rhombohedral AlBiO3 (No. 161) was studied in LDA, where its cell volume V (hexagonal axes, Z = 6) equals 320.5 Å³.
Within r2SCAN+U, Mn3CoLiO8 (No. 198) is found to have a unit cell volume (Z = 4) of 522.1 Å³.
Within HSE06, ZnScRbBrCl5 (No. 1) is found to have a unit-cell volume of 276.5 Å³ and a number of formula units Z of 1.
Sn2Pd3Ag3 (No. 25) was studied in PBEsol, where its unit cell volume equals 133.9 Å³ and its number of atoms in the cell equals 8.
Within r2SCAN, triclinic RuP4 is found to have a unit cell volume (15 atoms) of 234.1 Å³ and a volume per atom of 15.61 Å³.
CuYLu2 (No. 123) was studied in PBEsol, where its cell volume V equals 95.84 Å³ and its number of atoms in the cell equals 4.
Within PBEsol, Ta4Sr3Ba2O15 (No. 156) is found to have a cell volume V of 326.5 Å³ and a number of atoms in the cell of 24.
YbNi2Si2 (I4/mmm) was studied in HSE12s, where its unit-cell volume equals 150.9 Å³, its number of formula units Z equals 2 and its volume per atom equals 15.09 Å³.
WS2 (P63/mmc) was studied in LDA, where its cell volume equals 102.6 Å³ and its number of atoms in the cell equals 6.
Within PET-OMat-S (machine-learned potential), AuNiBaP (No. 129) is found to have a unit cell volume of 177.5 Å³ and a number of formula units Z of 2.
Within r2SCAN+rVV10, Ru3MgSb3 (No. 14) is found to have a conventional cell volume of 1051 Å³ and a number of atoms in the cell of 56.
Within r2SCAN, Y4Na5Si4O17 (No. 82) is found to have a unit cell volume (60 atoms) of 723.6 Å³ and a volume per atom of 12.06 Å³.
Zn15Ni13Mn2O32H2 (No. 8) was studied in r2SCAN+U, where its cell volume (Z = 2) equals 1215 Å³.
Within rVV10, ScAs3S6 (R3m) is found to have a unit cell volume (hexagonal axes) of 638.4 Å³ and a number of formula units Z of 3.
α-ZrNI (No. 59) was studied in r2SCANh, where its unit-cell volume (6 atoms) equals 150.9 Å³.
Pt5NiAl9 (No. 146) was studied in MACE-MPA-0 (machine-learned potential), where its cell volume (hexagonal axes, Z = 3) equals 712.1 Å³.